Computed values

rock-salt CdS in Fm-3m by DFT (PBEsol) → E − E(P3m1) 83.38 meV per atom